Calculated properties

Task: estimate the rev-vdW-DF2 result for NiAs-type CuSn.
Answer: volume of the conventional unit cell 75.96 Å³, number of atoms in the cell 4 and volume per atom 18.99 Å³

Task: estimate the MACE-MPA-0 (machine-learned potential) result for Hf4SnBN4 (space group I4/m).
Answer: volume of the conventional unit cell (20 atoms) 250.2 Å³

Task: estimate the PET-MAD-S 1.6 (machine-learned potential) result for the Sr-Ca-Ir compound Sr2Ca3Ir2 (space group P-1).
Answer: volume of the conventional unit cell (7 atoms) 204.1 Å³

Q: What does PBEsol give for sodium hafnium nitride (NaHf3N4) (space group P6_3/mmc)?
A: The volume of the conventional unit cell is 195.0 Å³ and the number of formula units Z is 2.

Q: What does PBEsol give for the Nb-Ni compound NbNi3 (space group Pmmn)?
A: The volume of the conventional unit cell (Z = 2) is 95.02 Å³.

Task: estimate the HSE06 result for Ti2Po3O10 (space group P-1).
Answer: volume of the conventional unit cell 196.2 Å³ and number of atoms in the cell 15

Task: estimate the HSE06 result for the Cd-Rh-Cu compound Cd4RhCu (space group I422) (remark: doubtful).
Answer: volume of the conventional unit cell 250.5 Å³ and number of atoms in the cell 12

Q: What does PBE give for Pd2GeSi (space group Pmc21)?
A: The volume of the conventional unit cell (8 atoms) is 126.6 Å³ and the volume per atom is 15.82 Å³.

Q: What does r2SCAN give for monoclinic NbO(PO4) (space group P21/c)?
A: The volume of the conventional unit cell (Z = 8) is 799.1 Å³.

Q: What does r2SCAN+D3 give for alpha-Bi2O2(SeO3)?
A: The volume of the conventional unit cell is 1012 Å³ and the number of formula units Z is 8.

Task: estimate the r2SCAN+U+rVV10 result for CoSn2O2F3 (space group Pc).
Answer: volume of the conventional unit cell (32 atoms) 457.3 Å³

Task: estimate the r2SCAN result for the Y-Co-Ru compound Y4CoRu (space group C2/c).
Answer: volume of the conventional unit cell 592.1 Å³, number of atoms in the cell 24 and volume per atom 24.67 Å³

Task: estimate the AM05 result for Al2S2Te (space group I41md).
Answer: volume of the conventional unit cell 504.3 Å³, number of formula units Z 4 and volume per atom 25.21 Å³

Q: What does r2SCAN give for the Ca-In-Sn compound CaIn6Sn (space group P4/mmm)?
A: The volume of the conventional unit cell is 211.8 Å³ and the number of atoms in the cell is 8.

Q: What does HSE06 give for yttrium ruthenium aluminum boride (Y2Ru6Al3B) (space group P-6m2) (remark: doubtful: it relaxed to a cell whose proportions differ from the given one's by over 8%)?
A: The volume of the conventional unit cell (Z = 1) is 189.9 Å³ and the volume per atom is 15.82 Å³.

Task: estimate the HSEsol result for Be4Ge5As6Te (space group F-43m).
Answer: volume of the conventional unit cell 1280 Å³ and number of atoms in the cell 64

Q: What does EAM (force field) give for the W-Pt-Cu compound WPt2Cu (space group Cmmm)?
A: The volume of the conventional unit cell is 117.8 Å³, the number of atoms in the cell is 8 and the volume per atom is 14.73 Å³.

Task: estimate the optB88-vdW result for titanium chloride (TiCl4) (space group P2/c).
Answer: volume of the conventional unit cell (Z = 2) 243.7 Å³

Task: estimate the r2SCAN result for Ba(BrO3)2 (space group Fdd2).
Answer: volume of the conventional unit cell 1305 Å³ and number of formula units Z 8

Task: estimate the SCAN result for CaIn2 (space group Fd-3m).
Answer: volume of the conventional unit cell 631.5 Å³, number of atoms in the cell 24 and volume per atom 26.31 Å³

Q: What does r2SCAN+U give for scandium vanadium oxide (Sc3VO6) (space group Ia-3)?
A: The volume of the conventional unit cell (Z = 8) is 922.4 Å³ and the volume per atom is 11.53 Å³.

Task: estimate the r2SCAN+rVV10 result for barium lanthanum rhodium silicide (BaLaRh2Si2) (space group P4mm).
Answer: volume of the conventional unit cell 150.7 Å³ and number of atoms in the cell 6

Q: What does PET-MAD-S 1.6 (machine-learned potential) give for zirconium titanium nitride (ZrTi2N3) (space group P-3m1)?
A: The volume of the conventional unit cell (6 atoms) is 62.43 Å³ and the volume per atom is 10.41 Å³.

Q: What does r2SCAN+U give for rubidium copper osmium oxide (Rb2CuOsO6) (space group I4/mmm)?
A: The volume of the conventional unit cell (20 atoms) is 278.8 Å³.